r2SCAN predicts that trigonal WMoSi2C4 (space group P3m1, #156) has a unit-cell volume of 91.87 Å³ and a number of formula units Z of 1.
PBE gives rhombohedral Al3LiCs2F12 (space group R-3m, #166) a unit-cell volume (hexagonal axes) of 778.7 Å³ and a number of formula units Z of 3.
HSE06 gives monoclinic BiSnY4S2 (space group P2/m, #10) a unit cell volume (8 atoms) of 205.9 Å³.
r2SCAN predicts that tetragonal AuY2H4 (space group I4/mmm, #139) has a volume of the unit cell of 167.9 Å³ and a number of formula units Z of 2.